Calculated properties

[r2SCAN] Mg2HfZrN4 (magnesium hafnium zirconium nitride) (P2/m), at 600 K: κ_lat = 5.7 W/m·K, lattice thermal conductivity κl in the absence of isotopic disorder = 5.8 W/m·K, lattice thermal conductivity including grain-boundary scattering (100 nm grains) = 4.3 W/m·K, phonon thermal diffusivity = 1.7 mm²/s, ρc_v = 3.39 MJ/(m³ K), heat-capacity-weighted anharmonic linewidth-to-frequency ratio in percent = 4.6
[r2SCAN] LaRh2Ga2 intermetallic (P4/nmm): ρ (I ∥ a) at room temperature = 56 μΩ cm, c-axis resistivity at room temperature = 140 μΩ cm
[r2SCAN] Ba2Ru2ZnSb4 (barium ruthenium zinc antimonide) (Pm): formation energy per atom = -0.63 eV atom⁻¹
[MACE-MPA-0 (machine-learned potential)] TaTiSi4 (tantalum titanium silicide) (F222): atomic volume = 14.4 Å^3/atom
[MACE-MPA-0 (machine-learned potential)] TaNiAl (P-6m2): polycrystalline shear modulus in the Voigt-Reuss-Hill approximation = 70.77 GPa, Young's modulus (Voigt–Reuss–Hill average) = 188.3 GPa, c11 = 293.3 GPa, c12 = 154.5 GPa, c13 = 138.3 GPa, c33 = 231.9 GPa
[r2SCAN] NiPt2Cu intermetallic (P4/mmm): magnitude of ms(Ni) with SOC = 0.92 Bohr magnetons, magnitude of ms(Pt) with SOC = 0.22 Bohr magnetons, net spin magnetic moment including spin–orbit interaction = 1.32 μB per formula unit
[DD-r2SCANH] Mg5ZnO6 (magnesium zinc oxide) (P-4m2), at 6 GPa: computed minimum direct energy gap = 6.083 eV
[PBEsol] KAsTe2 (R3m): lowest ω_opt(Γ) (< 0 if imaginary) = 81.38 cm^-1
[HSE06] Fe2(NH3)10OCl4·8NH3 (P-1): maximum magnitude of the atomic-sphere moment μ(Fe) = 3.78 Bohr magnetons
[r2SCAN] rhombohedral NaAsF6 (R-3): shortest As–F bond length = 1.74 Å, shortest Na–F bond length = 2.29 Å
[r2SCAN+U] MgFeGe(PO4)3 (R3c): atomic volume = 11.6 Å^3/atom
[r2SCAN] Sc3Zn intermetallic (P63/mmc): maximum integrated spin magnetization within an atomic sphere = 0.30 Bohr magnetons
[r2SCAN with HSE06 band edges] CaBa2TeO6 (Fm-3m), O-site N: emission FWHM at room temperature for electron capture in charge state 0 = 0.66 eV
[r2SCAN+rVV10] melt-quenched amorphous S-Te-Ge-As (29 at.% Te, 24 at.% Ge and 15 at.% As, balance S) (remark: a learned potential made the glass; this method failed its lab check; its conductivities tend to be low): Allen–Feldman thermal conductivity κAF at room temperature = 0.143 W/m·K, 300 K thermal diffusivity = 0.111 mm²/s
[r2SCAN] CaPd4Sb2 (calcium palladium antimonide) (P42/mnm): perceptual lightness L* = 79, redness (a*) = 2, CIELAB yellow-blue coordinate b* = 7, CIE 1976 a,b chroma = 7
[PBEsol] VTaGe4 (vanadium tantalum germanide) (C2/m), at 5 GPa: computed bandgap = 0.00 eV